Simulation summary

formula	space group	method	result
Ag4AlGa3Se8	C2	DFT-PBEsol	conventional cell volume (32 atoms) 775.6 Å³
VSnCl6	P-31c, No. 163	r2SCAN+U+rVV10	conventional cell volume 399.2 Å³; number of formula units Z 2
Pd10Mn	C2/m, No. 12	SevenNet-l3i5 (machine-learned potential)	conventional cell volume (22 atoms) 335.5 Å³
Mg3Ba2O5	Pmmn, No. 59	DFT-r2SCAN	conventional cell volume (Z = 8) 1142 Å³